DFT results

Task: estimate the r2SCAN+rVV10 result for PdIn10S10 (Pbam).
Answer: b-axis hole effective mass 1.4 m_e, hole effective mass along the a axis 1.4 m_e and effective mass of holes in the c direction 2.0 m_e

Task: estimate the r2SCAN result for a (110)-oriented film of Sr₂V₂O₇ (about 12 Å thick (on the ordered crystal's own axes), with S for the outermost O).
Answer: ionization potential (IP) 6.66 eV

Q: What does r2SCAN give for NbAlF₃ (Pm3̄m)?
A: The D(E) averaged from about 0.2 eV below to about 0.2 eV above E_F is 1.303 states/eV per atom.

Task: estimate the r2SCAN+rVV10 result for C4H3N5 (P21/c).
Answer: carbon 2p occupation number per atom 2.7, occupied C 2p band center relative to the valence band maximum -4.99 eV, hydrogen 1s occupation number per atom 0.7, occupied H 1s band center relative to the valence band maximum -5.70 eV, nitrogen 2p occupation number per atom 3.3 and occupied N 2p band center relative to the valence band maximum -3.91 eV

Q: What does r2SCAN give for SrHf(PO₄)₂ (C2/m)?
A: The b-axis hole effective mass is 2.2 m_e and the m_h* at 20° from [101̄] is 4.0 m_e.

Q: What does r2SCAN give for GaAl₃N₄ (Pmn2₁)?
A: The energy above the ground-state hull is 2 meV atom⁻¹, the cohesive energy E_c is 5.48 eV/atom and the calculated density is 4.03 g/cm³.

Q: What does r2SCAN+U give for Na₂NiAlF₇ (Imma)?
A: The ratio of bulk modulus to shear modulus is 1.74, the v_l is 6.16 km/s, the S-wave velocity V_S is 3.51 km/s, the average sound velocity is 3.91 km/s, the θ_D is 512 K and the minimum lattice contribution to the thermal conductivity is 1.4 W/mK.

Task: estimate the r2SCAN result for ZrTa₂Nb (P4/mmm).
Answer: density of states at the Fermi energy 1.37 per eV per atom

Task: estimate the r2SCAN with HSE06 band edges result for Cl substituting for O (Cl_O) in BiScO₄ (Cmmm) (site 4g at 0.31 0 0, in equilibrium with the phases into which the crystal would decompose) (remark: further charges may be stable).
Answer: E_form at the VBM (q = 0) 3.30 eV

Task: estimate the r2SCAN result for La₂Rh₂Al (Cmce).
Answer: elastic constant C44 16.8 GPa, elastic constant C55 12.4 GPa and elastic constant C66 15.0 GPa

Q: What does r2SCAN+rVV10 give for the interface between Sn(100) and Sr-terminated SrVO₃(001) (cubic perovskite type)?
A: The separation work is 0.75 J m⁻², the work of adhesion W_ad (at most 2γ_metal) is 0.75 J m⁻², the angle of contact is 75 degrees and the equilibrium interface separation d_eq is 2.99 angstrom.

Task: estimate the r2SCAN+U+rVV10 result for RbTl₂TiBr₆ (P1̄).
Answer: VB effective density of states at 300 K 7.3e+19 cm⁻³, VB1–VB2 splitting in the spin channel of the VBM 0.94 eV and energy distance to the opposite-spin VBM 0.94 eV